[r²SCAN] Rh2HfGe in I4/mmm: total magnetic moment = 0.00 μB per formula unit
[WC] tetragonal ZrCrN₂ in P4/mmm (remark: another spin order may be lower): total magnetic moment = 2.87 μB per formula unit
[r²SCAN] K2NaLiO2 in Ibam: total magnetic moment = 0.00 μB per formula unit
[LDA] monoclinic HfZrCoNi₃Si₄ in P2 (remark: another spin order may be lower): total magnetic moment = 0.71 μB per formula unit